Calculated properties

| Compound | Symmetry | Functional | Result |
|---|---|---|---|
| FeZn | P4/mmm | DFT (r2SCAN) | cell volume (2 atoms) 25.04 Å³ |
| tungsten triselenide | No. 221 | PET-MAD-S 1.6 (machine-learned potential) | cell volume (4 atoms) 117.0 Å³ |